Calculated properties

Q: What does HSE06 give for the (100) surface of trirutile nickel antimonate (outermost layer 3 O, subsurface NiSb2, from the bulk band edges)?
A: The surface electron affinity is 6.51 eV.